Computed values

HgZn3S4 in P-4m2
functional: PET-OMAD-S (machine-learned potential)
volume of the unit cell: 164.8 Å³
number of formula units Z: 1
volume per atom: 20.59 Å³

orthorhombic AsIn3Sb2 in Imm2
functional: PBE+D3(BJ)
cell volume V: 389.2 Å³
number of formula units Z: 2
volume per atom: 32.43 Å³

LiTaNi2Sb2 in R3m
functional: GGA-PBEsol
volume of the conventional unit cell (hexagonal axes): 305.3 Å³
number of atoms in the cell: 18

tetragonal dimanganese phosphide in I4/mcm
functional: r²SCAN
unit cell volume (Z = 4): 126.9 Å³
volume per atom: 10.58 Å³

orthorhombic Ca3CuNi3 in Cmcm
functional: r²SCAN
volume of the unit cell: 535.1 Å³
number of atoms in the cell: 28

CoAu7Si2 in I4/mmm
functional: r²SCAN
conventional cell volume: 345.8 Å³
number of atoms in the cell: 20

AgVP2Se6 in P1
functional: r²SCAN+U+rVV10
cell volume: 235.5 Å³
number of formula units Z: 1
volume per atom: 23.55 Å³

rhombohedral Ge4SSe4Sn in R3m
functional: PET-OMat-S (machine-learned potential)
unit cell volume (hexagonal axes): 728.9 Å³
number of atoms in the cell: 30

triclinic AsGePSnZn in P1
functional: GGA-PBEsol
unit cell volume: 107.3 Å³
number of atoms in the cell: 5

triclinic CoFe2Ni4Pt5 in P1
functional: r²SCAN
unit cell volume: 157.1 Å³
number of atoms in the cell: 12
volume per atom: 13.09 Å³

rhombohedral Ga5Mo in R-3c
functional: r²SCAN
cell volume (hexagonal axes, Z = 6): 568.1 Å³

A15 SbV3
functional: MACE-MPA-0 (machine-learned potential)
cell volume: 121.1 Å³
number of formula units Z: 2

tetragonal AgGaZn5 in P4/mmm
functional: N12
unit cell volume (7 atoms): 114.4 Å³

AuGaAl in F-43m
functional: GGA-PBEsol
volume of the conventional unit cell: 218.3 Å³
number of formula units Z: 4
volume per atom: 18.19 Å³

orthorhombic Cu5Hg in Amm2
functional: PET-MAD-S 1.6 (machine-learned potential)
volume of the conventional unit cell (12 atoms): 159.2 Å³
volume per atom: 13.27 Å³

Ir2ZnAl in P4/mmm
functional: GGA-PBEsol
volume of the conventional unit cell (4 atoms): 53.37 Å³
volume per atom: 13.34 Å³